First-principles data

| Compound | Space group | Method | Remark | Result |
|---|---|---|---|---|
| rhombohedral In4N2PAs | R3m, rhombohedral | HSE06 | - | unit cell volume (hexagonal axes) 499.5 Å³; number of formula units Z 3 |
| orthorhombic NiCoScF7 | P21212, orthorhombic | r²SCAN+U | - | unit cell volume (80 atoms) 973.6 Å³; volume per atom 12.17 Å³ |
| orthorhombic Sr27Se20S6 | Immm, orthorhombic | r²SCANh | - | unit cell volume 3240 Å³; number of atoms in the cell 106 |
| BaSrHfZrO6 | Pmmm | PBEsol | - | unit cell volume 142.3 Å³; number of formula units Z 1 |
| Rh2O3(II)-type Fe2O3 | Pbcn, orthorhombic | PBEsol | doubtful | unit cell volume 164.2 Å³; number of atoms in the cell 20 |
| monoclinic Sr2Zn2In3Ga3 | C2, monoclinic | HSE06 | - | unit cell volume 475.3 Å³; number of formula units Z 2 |
| NbCu | P4/mmm | HSE06 | - | unit cell volume (Z = 1) 29.75 Å³; volume per atom 14.87 Å³ |
| B4P3Sb | I-42m | PBEsol | doubtful: it relaxed to a cell whose proportions differ from the given one's by over 8% | unit cell volume 206.3 Å³; number of atoms in the cell 16 |